Simulation summary

## Ag2SiO3 (space group Cmc21)
HSE06+D3 results
formation energy: -1.4 eV atom⁻¹